{"compound": "La4Co3RuSi4", "space_group": "P-4m2, No. 115", "method": "DFT (r2SCAN)", "ρλ product along the least favorable axis [×10⁻¹⁶ Ω m²]": 67.6}
{"compound": "BaNiPu2N4", "space_group": "Cmcm, No. 63", "method": "DFT (r2SCAN)", "ρλ product along the least favorable axis [×10⁻¹⁶ Ω m²]": 337, "charge-current spin polarization Pj [%]": 100}
{"compound": "Tl4PoSe5", "space_group": "I4/m", "method": "r2SCAN+rVV10", "ρλ product along the least favorable axis [×10⁻¹⁶ Ω m²]": 32.6}
{"compound": "Th2Mn2Ge2C", "space_group": "C2/m", "method": "DFT (r2SCAN)", "ρλ product along the least favorable axis [×10⁻¹⁶ Ω m²]": 59.4}
{"compound": "La2AgSi3", "space_group": "Imm2, No. 44", "method": "DFT (r2SCAN)", "ρλ product along the least favorable axis [×10⁻¹⁶ Ω m²]": 36.9}
{"compound": "Y3Rh2Ir", "space_group": "P4/mmm", "method": "DFT (r2SCAN)", "ρλ product along the least favorable axis [×10⁻¹⁶ Ω m²]": 23.9, "charge-current spin polarization Pj [%]": -2}
{"compound": "InSn2Bi", "space_group": "I4/mmm", "method": "r2SCAN+rVV10", "ρλ product along the least favorable axis [×10⁻¹⁶ Ω m²]": 8.64}
{"compound": "Ni4PdAlAs", "space_group": "P4/mmm, No. 123", "method": "DFT (r2SCAN)", "ρλ product along the least favorable axis [×10⁻¹⁶ Ω m²]": 38.0}
{"compound": "Ba6PSe2I3", "space_group": "C2/m", "method": "r2SCAN+rVV10", "ρλ product along the least favorable axis [×10⁻¹⁶ Ω m²]": 36.4}
{"compound": "MgHfTa", "space_group": "Cmme, No. 67", "method": "DFT (r2SCAN)", "ρλ product along the least favorable axis [×10⁻¹⁶ Ω m²]": 36.0}
{"compound": "Hf4CuN2", "space_group": "Cmcm, No. 63", "method": "DFT (r2SCAN)", "ρλ product along the least favorable axis [×10⁻¹⁶ Ω m²]": 30.3}
{"compound": "CuCoOS", "space_group": "P21/m, No. 11", "method": "DFT (r2SCAN)", "ρλ product along the least favorable axis [×10⁻¹⁶ Ω m²]": 133}
{"compound": "BaSrPd2Al4", "space_group": "Amm2, No. 38", "method": "DFT (r2SCAN)", "ρλ product along the least favorable axis [×10⁻¹⁶ Ω m²]": 24.9}
{"compound": "Sc6MnP2", "space_group": "P-62m, No. 189", "method": "DFT (r2SCAN)", "ρλ product along the least favorable axis [×10⁻¹⁶ Ω m²]": 64.6, "charge-current spin polarization Pj [%]": 3}
{"compound": "Mg8Cu", "space_group": "I4/mmm, No. 139", "method": "DFT (r2SCAN)", "ρλ product along the least favorable axis [×10⁻¹⁶ Ω m²]": 11.6}
{"compound": "Sr2Au4InSn3", "space_group": "P-4m2", "method": "DFT (r2SCAN)", "ρλ product along the least favorable axis [×10⁻¹⁶ Ω m²]": 21.9}
{"compound": "ZrTi4Mn5", "space_group": "P4/mmm, No. 123", "method": "DFT (r2SCAN)", "ρλ product along the least favorable axis [×10⁻¹⁶ Ω m²]": 68.8, "charge-current spin polarization Pj [%]": -34}
{"compound": "AgZnGa3", "space_group": "Cmcm, No. 63", "method": "DFT (r2SCAN)", "ρλ product along the least favorable axis [×10⁻¹⁶ Ω m²]": 19.6}
{"compound": "Y2ZnSi2", "space_group": "C2/m, No. 12", "method": "DFT (r2SCAN)", "ρλ product along the least favorable axis [×10⁻¹⁶ Ω m²]": 25.2}
{"compound": "Y8PtAs3Te4", "space_group": "R-3m", "method": "r2SCAN+rVV10", "ρλ product along the least favorable axis [×10⁻¹⁶ Ω m²]": 44.2, "charge-current spin polarization Pj [%]": -14}
{"compound": "Sr5YIn6", "space_group": "Immm, No. 71", "method": "DFT (r2SCAN)", "ρλ product along the least favorable axis [×10⁻¹⁶ Ω m²]": 32.4}
{"compound": "EuZn2As2", "space_group": "P-3m1, No. 164", "method": "DFT (r2SCAN)", "ρλ product along the least favorable axis [×10⁻¹⁶ Ω m²]": 433, "charge-current spin polarization Pj [%]": 70}
{"compound": "Cu2InSe3", "space_group": "Cc, No. 9", "method": "DFT (r2SCAN)", "ρλ product along the least favorable axis [×10⁻¹⁶ Ω m²]": 34.8}
{"compound": "Tb2RhSi3", "space_group": "P63/mmc, No. 194", "method": "DFT (r2SCAN)", "ρλ product along the least favorable axis [×10⁻¹⁶ Ω m²]": 35.2}